* Y<sub>6</sub>Ge<sub>3</sub>AsS<sub>2</sub> (space group C2/m, no. 12): r²SCAN quadrupole coupling size (S) 2.03 MHz, highest NQR line (S) 1.09 MHz
* Ti<sub>3</sub>Mn<sub>2</sub>Pd (space group P4/mmm, no. 123): r²SCAN quadrupole coupling size (Pd) 129 MHz, highest NQR line (Pd) 38.6 MHz